Calculated properties

r2SCAN+SOC predicts that holes in cubic CdO2 (Pa-3) has a thermopower at 600 K for a doping level of 1e+18 cm⁻³ of 734 μV K⁻¹, a thermopower at 600 K for a doping level of 1e+19 cm⁻³ of 536 μV K⁻¹, a thermopower at 600 K for a doping level of 1e+20 cm⁻³ of 341 μV K⁻¹ and a thermopower at 600 K for a doping level of 1e+21 cm⁻³ of 172 μV K⁻¹. r2SCAN+SOC predicts that holes in ScInSnF6 (P3m1) (remark: The holes are so heavy that they may hop rather than move in bands, which the calculation assumes) has a thermopower at 600 K for a doping level of 1e+18 cm⁻³ of 793 μV K⁻¹, a thermopower at 600 K for a doping level of 1e+19 cm⁻³ of 595 μV K⁻¹, a thermopower at 600 K for a doping level of 1e+20 cm⁻³ of 396 μV K⁻¹ and a thermopower at 600 K for a doping level of 1e+21 cm⁻³ of 196 μV K⁻¹. HSE06+SOC gives holes in Na2HPO4 (#14) (remark: The holes are so heavy that they may hop rather than move in bands, which the calculation assumes) a thermopower at 600 K for a doping level of 1e+18 cm⁻³ of 842 μV K⁻¹, a thermopower at 600 K for a doping level of 1e+19 cm⁻³ of 643 μV K⁻¹, a thermopower at 600 K for a doping level of 1e+20 cm⁻³ of 444 μV K⁻¹ and a thermopower at 600 K for a doping level of 1e+21 cm⁻³ of 244 μV K⁻¹. HSE06+SOC gives electrons in titanium selenide TiSe3 (#11) a thermopower at 600 K for a doping level of 1e+18 cm⁻³ of -348 μV K⁻¹, a thermopower at 600 K for a doping level of 1e+19 cm⁻³ of -458 μV K⁻¹, a thermopower at 600 K for a doping level of 1e+20 cm⁻³ of -276 μV K⁻¹ and a thermopower at 600 K for a doping level of 1e+21 cm⁻³ of -112 μV K⁻¹. HSE06+SOC gives electrons in copper mercury gallium sulfide CuHg2GaS4 (#82) a thermopower at 600 K for a doping level of 1e+18 cm⁻³ of -316 μV K⁻¹, a thermopower at 600 K for a doping level of 1e+19 cm⁻³ of -142 μV K⁻¹ and a thermopower at 600 K for a doping level of 1e+20 cm⁻³ of -46 μV K⁻¹. HSE06+SOC gives electrons in tetragonal K2SnCl6 (#128) a thermopower at 600 K for a doping level of 1e+18 cm⁻³ of -513 μV K⁻¹, a thermopower at 600 K for a doping level of 1e+19 cm⁻³ of -317 μV K⁻¹ and a thermopower at 600 K for a doping level of 1e+20 cm⁻³ of -140 μV K⁻¹. HSE06+SOC gives electrons in rubidium gold antimonide Rb3Au3Sb2 (#166) a thermopower at 600 K for a doping level of 1e+18 cm⁻³ of -487 μV K⁻¹, a thermopower at 600 K for a doping level of 1e+19 cm⁻³ of -296 μV K⁻¹, a thermopower at 600 K for a doping level of 1e+20 cm⁻³ of -155 μV K⁻¹ and a thermopower at 600 K for a doping level of 1e+21 cm⁻³ of -68 μV K⁻¹. r2SCAN+SOC predicts that electrons in C4H7N8NaO3 (#2) has a thermopower at 600 K for a doping level of 1e+18 cm⁻³ of -737 μV K⁻¹, a thermopower at 600 K for a doping level of 1e+19 cm⁻³ of -538 μV K⁻¹, a thermopower at 600 K for a doping level of 1e+20 cm⁻³ of -340 μV K⁻¹ and a thermopower at 600 K for a doping level of 1e+21 cm⁻³ of -144 μV K⁻¹. r2SCAN+SOC predicts that holes in KP (P212121) has a thermopower at 600 K for a doping level of 1e+18 cm⁻³ of 675 μV K⁻¹, a thermopower at 600 K for a doping level of 1e+19 cm⁻³ of 477 μV K⁻¹, a thermopower at 600 K for a doping level of 1e+20 cm⁻³ of 284 μV K⁻¹ and a thermopower at 600 K for a doping level of 1e+21 cm⁻³ of 126 μV K⁻¹. r2SCAN+SOC predicts that electrons in Cd5TeS4 (#119) (remark: The undoped crystal's own electrons and holes change the coefficient by 10 μV/K or more up to 10¹⁸ per cm³ at 900 K, and the second set's often at heavier doping and lower temperature too. Those values hang on the gap, and on giving electrons and holes the same relaxation time. r2SCAN usually makes a gap too narrow. HSE06 gives these bands a gap of 1.21 eV) has a thermopower at 600 K for a doping level of 1e+18 cm⁻³ of -333 μV K⁻¹, a thermopower at 600 K for a doping level of 1e+19 cm⁻³ of -155 μV K⁻¹ and a thermopower at 600 K for a doping level of 1e+20 cm⁻³ of -50 μV K⁻¹. r2SCAN+SOC predicts that electrons in rubidium gold iodide RbAuI3 (#12) (remark: The undoped crystal's own electrons and holes change the coefficient by 10 μV/K or more up to 10¹⁸ per cm³ at 600 K and up to 10¹⁹ at 900 K, and the second set's often at heavier doping and lower temperature too. Those values hang on the gap, and on giving electrons and holes the same relaxation time. r2SCAN usually makes a gap too narrow. HSE06 gives these bands a gap of 0.79 eV) has a thermopower at 600 K for a doping level of 1e+18 cm⁻³ of -391 μV K⁻¹, a thermopower at 600 K for a doping level of 1e+19 cm⁻³ of -328 μV K⁻¹, a thermopower at 600 K for a doping level of 1e+20 cm⁻³ of -139 μV K⁻¹ and a thermopower at 600 K for a doping level of 1e+21 cm⁻³ of -40 μV K⁻¹. HSE06+SOC predicts that holes in barium zinc oxide Ba3ZnO4 (#167) has a thermopower at 600 K for a doping level of 1e+18 cm⁻³ of 757 μV K⁻¹, a thermopower at 600 K for a doping level of 1e+19 cm⁻³ of 558 μV K⁻¹, a thermopower at 600 K for a doping level of 1e+20 cm⁻³ of 361 μV K⁻¹ and a thermopower at 600 K for a doping level of 1e+21 cm⁻³ of 174 μV K⁻¹. r2SCAN+SOC predicts that holes in ZrP2O6F2 (#164) has a thermopower at 600 K for a doping level of 1e+18 cm⁻³ of 717 μV K⁻¹, a thermopower at 600 K for a doping level of 1e+19 cm⁻³ of 518 μV K⁻¹, a thermopower at 600 K for a doping level of 1e+20 cm⁻³ of 320 μV K⁻¹ and a thermopower at 600 K for a doping level of 1e+21 cm⁻³ of 127 μV K⁻¹. r2SCAN+SOC gives electrons in TaNiAs (Pnma) (remark: The undoped crystal's own electrons and holes change the coefficient by 10 μV/K or more up to 10²⁰ per cm³ at 300 K, up to 10²¹ at 600 K and up to 10²¹ at 900 K, and the second set's often at heavier doping and lower temperature too. Those values, of which some even have their sign reversed, hang on the overlap, and on giving electrons and holes the same relaxation time. r2SCAN can close a real gap. HSE06 gives these bands no gap) a thermopower at 600 K for a doping level of 1e+18 cm⁻³ of 22 μV K⁻¹, a thermopower at 600 K for a doping level of 1e+19 cm⁻³ of 20 μV K⁻¹, a thermopower at 600 K for a doping level of 1e+20 cm⁻³ of 9 μV K⁻¹ and a thermopower at 600 K for a doping level of 1e+21 cm⁻³ of -66 μV K⁻¹. HSE06+SOC gives electrons in bismuth zinc zirconium oxide Bi2ZnZrO6 (#146) a thermopower at 600 K for a doping level of 1e+18 cm⁻³ of -643 μV K⁻¹, a thermopower at 600 K for a doping level of 1e+19 cm⁻³ of -445 μV K⁻¹, a thermopower at 600 K for a doping level of 1e+20 cm⁻³ of -252 μV K⁻¹ and a thermopower at 600 K for a doping level of 1e+21 cm⁻³ of -89 μV K⁻¹. r2SCAN+SOC gives electrons in NbIrSi (Pnma) (remark: The undoped crystal's own electrons and holes change the coefficient by 10 μV/K or more up to 10²¹ per cm³ at 300 K, up to 10²¹ at 600 K and up to 10²¹ at 900 K, and the second set's often at heavier doping and lower temperature too. Those values, of which some even have their sign reversed, hang on the overlap, and on giving electrons and holes the same relaxation time. HSE06 gives these bands no gap) a thermopower at 600 K for a doping level of 1e+18 cm⁻³ of -2 μV K⁻¹, a thermopower at 600 K for a doping level of 1e+19 cm⁻³ of -2 μV K⁻¹, a thermopower at 600 K for a doping level of 1e+20 cm⁻³ of -2 μV K⁻¹ and a thermopower at 600 K for a doping level of 1e+21 cm⁻³ of -7 μV K⁻¹. r2SCAN+SOC gives electrons in Ag2PbGeS4 (#40) (remark: The undoped crystal's own electrons and holes change the coefficient by 10 μV/K or more up to 10¹⁸ per cm³ at 900 K, and the second set's often at heavier doping and lower temperature too. Those values hang on the gap, and on giving electrons and holes the same relaxation time. r2SCAN usually makes a gap too narrow) a thermopower at 600 K for a doping level of 1e+18 cm⁻³ of -661 μV K⁻¹, a thermopower at 600 K for a doping level of 1e+19 cm⁻³ of -463 μV K⁻¹, a thermopower at 600 K for a doping level of 1e+20 cm⁻³ of -270 μV K⁻¹ and a thermopower at 600 K for a doping level of 1e+21 cm⁻³ of -98 μV K⁻¹. HSE06+SOC gives holes in BaSi(AsO4)2 (#12) a thermopower at 600 K for a doping level of 1e+18 cm⁻³ of 762 μV K⁻¹, a thermopower at 600 K for a doping level of 1e+19 cm⁻³ of 563 μV K⁻¹, a thermopower at 600 K for a doping level of 1e+20 cm⁻³ of 365 μV K⁻¹ and a thermopower at 600 K for a doping level of 1e+21 cm⁻³ of 168 μV K⁻¹. r2SCAN+SOC predicts that holes in barium zirconium tin oxide Ba3ZrSn2O9 (#164) has a thermopower at 600 K for a doping level of 1e+18 cm⁻³ of 803 μV K⁻¹, a thermopower at 600 K for a doping level of 1e+19 cm⁻³ of 605 μV K⁻¹, a thermopower at 600 K for a doping level of 1e+20 cm⁻³ of 406 μV K⁻¹ and a thermopower at 600 K for a doping level of 1e+21 cm⁻³ of 209 μV K⁻¹. HSE06+SOC predicts that electrons in zirconium iron platinum antimonide Zr2FePtSb2 (#122) has a thermopower at 600 K for a doping level of 1e+18 cm⁻³ of -745 μV K⁻¹, a thermopower at 600 K for a doping level of 1e+19 cm⁻³ of -547 μV K⁻¹, a thermopower at 600 K for a doping level of 1e+20 cm⁻³ of -351 μV K⁻¹ and a thermopower at 600 K for a doping level of 1e+21 cm⁻³ of -172 μV K⁻¹. r2SCAN+SOC gives holes in Ag6Mo2O7ClF3 (#156) a thermopower at 600 K for a doping level of 1e+18 cm⁻³ of 729 μV K⁻¹, a thermopower at 600 K for a doping level of 1e+19 cm⁻³ of 530 μV K⁻¹, a thermopower at 600 K for a doping level of 1e+20 cm⁻³ of 333 μV K⁻¹ and a thermopower at 600 K for a doping level of 1e+21 cm⁻³ of 139 μV K⁻¹. r2SCAN+SOC gives electrons in Ta2FePtSn2 (I-42d) (remark: The undoped crystal's own electrons and holes change the coefficient by 10 μV/K or more up to 10¹⁸ per cm³ at 900 K, and the second set's often at heavier doping and lower temperature too. Those values hang on the gap, and on giving electrons and holes the same relaxation time. HSE06 gives these bands a gap of 1.33 eV) a thermopower at 600 K for a doping level of 1e+18 cm⁻³ of -575 μV K⁻¹, a thermopower at 600 K for a doping level of 1e+19 cm⁻³ of -379 μV K⁻¹, a thermopower at 600 K for a doping level of 1e+20 cm⁻³ of -194 μV K⁻¹ and a thermopower at 600 K for a doping level of 1e+21 cm⁻³ of -78 μV K⁻¹. r2SCAN+SOC predicts that electrons in indium gallium aluminum oxide InGaAl2O6 (#15) has a thermopower at 600 K for a doping level of 1e+18 cm⁻³ of -450 μV K⁻¹, a thermopower at 600 K for a doping level of 1e+19 cm⁻³ of -256 μV K⁻¹ and a thermopower at 600 K for a doping level of 1e+20 cm⁻³ of -96 μV K⁻¹. r2SCAN+SOC gives holes in CdZnS2 (P-4m2) a thermopower at 600 K for a doping level of 1e+18 cm⁻³ of 662 μV K⁻¹, a thermopower at 600 K for a doping level of 1e+19 cm⁻³ of 464 μV K⁻¹, a thermopower at 600 K for a doping level of 1e+20 cm⁻³ of 274 μV K⁻¹ and a thermopower at 600 K for a doping level of 1e+21 cm⁻³ of 124 μV K⁻¹. r2SCAN+SOC gives holes in LaAs2P3 (#11) (remark: The undoped crystal's own electrons and holes change the coefficient by 10 μV/K or more up to 10²⁰ per cm³ at 300 K, up to 10²⁰ at 600 K and up to 10²⁰ at 900 K, and the second set's often at heavier doping and lower temperature too. Those values, of which some even have their sign reversed, hang on the overlap, and on giving electrons and holes the same relaxation time. r2SCAN can close a real gap. HSE06 gives these bands a gap of 0.09 eV) a thermopower at 600 K for a doping level of 1e+19 cm⁻³ of 6 μV K⁻¹, a thermopower at 600 K for a doping level of 1e+20 cm⁻³ of 58 μV K⁻¹ and a thermopower at 600 K for a doping level of 1e+21 cm⁻³ of 54 μV K⁻¹. HSE06+SOC gives holes in Ca2SeS (#129) a thermopower at 600 K for a doping level of 1e+18 cm⁻³ of 567 μV K⁻¹, a thermopower at 600 K for a doping level of 1e+19 cm⁻³ of 371 μV K⁻¹, a thermopower at 600 K for a doping level of 1e+20 cm⁻³ of 190 μV K⁻¹ and a thermopower at 600 K for a doping level of 1e+21 cm⁻³ of 62 μV K⁻¹. HSE06+SOC gives holes in AgB3O5 (#33) (remark: The holes are so heavy that they may hop rather than move in bands, which the calculation assumes) a thermopower at 600 K for a doping level of 1e+18 cm⁻³ of 824 μV K⁻¹, a thermopower at 600 K for a doping level of 1e+19 cm⁻³ of 625 μV K⁻¹, a thermopower at 600 K for a doping level of 1e+20 cm⁻³ of 427 μV K⁻¹ and a thermopower at 600 K for a doping level of 1e+21 cm⁻³ of 228 μV K⁻¹. r2SCAN+SOC predicts that holes in C16H11Cl4CsO6 (#2) (remark: The holes are so heavy that they may hop rather than move in bands, which the calculation assumes) has a thermopower at 600 K for a doping level of 1e+18 cm⁻³ of 750 μV K⁻¹, a thermopower at 600 K for a doping level of 1e+19 cm⁻³ of 552 μV K⁻¹, a thermopower at 600 K for a doping level of 1e+20 cm⁻³ of 353 μV K⁻¹ and a thermopower at 600 K for a doping level of 1e+21 cm⁻³ of 145 μV K⁻¹. HSE06+SOC gives holes in Sn2TeS6 (P-31m) a thermopower at 600 K for a doping level of 1e+18 cm⁻³ of 622 μV K⁻¹, a thermopower at 600 K for a doping level of 1e+19 cm⁻³ of 424 μV K⁻¹, a thermopower at 600 K for a doping level of 1e+20 cm⁻³ of 231 μV K⁻¹ and a thermopower at 600 K for a doping level of 1e+21 cm⁻³ of 86 μV K⁻¹. r2SCAN+SOC predicts that electrons in HfAuGa intermetallic (#187) (remark: The undoped crystal's own electrons and holes change the coefficient by 10 μV/K or more up to 10²¹ per cm³ at 300 K, up to 10²¹ at 600 K and up to 10²¹ at 900 K, and the second set's often at heavier doping and lower temperature too. Those values hang on the overlap, and on giving electrons and holes the same relaxation time. HSE06 gives these bands no gap) has a thermopower at 600 K for a doping level of 1e+18 cm⁻³ of -17 μV K⁻¹, a thermopower at 600 K for a doping level of 1e+19 cm⁻³ of -18 μV K⁻¹, a thermopower at 600 K for a doping level of 1e+20 cm⁻³ of -18 μV K⁻¹ and a thermopower at 600 K for a doping level of 1e+21 cm⁻³ of -21 μV K⁻¹. r2SCAN+SOC predicts that holes in SrCuScSeS2 (#63) (remark: The undoped crystal's own electrons and holes change the coefficient by 10 μV/K or more up to 10¹⁸ per cm³ at 900 K, and the second set's often at heavier doping and lower temperature too. Those values hang on the gap, and on giving electrons and holes the same relaxation time. r2SCAN usually makes a gap too narrow. HSE06 gives these bands a gap of 1.68 eV) has a thermopower at 600 K for a doping level of 1e+18 cm⁻³ of 629 μV K⁻¹, a thermopower at 600 K for a doping level of 1e+19 cm⁻³ of 432 μV K⁻¹, a thermopower at 600 K for a doping level of 1e+20 cm⁻³ of 248 μV K⁻¹ and a thermopower at 600 K for a doping level of 1e+21 cm⁻³ of 98 μV K⁻¹. r2SCAN+SOC predicts that electrons in cadmium tin fluoride CdSnF6 (#148) has a thermopower at 600 K for a doping level of 1e+18 cm⁻³ of -502 μV K⁻¹, a thermopower at 600 K for a doping level of 1e+19 cm⁻³ of -306 μV K⁻¹ and a thermopower at 600 K for a doping level of 1e+20 cm⁻³ of -130 μV K⁻¹.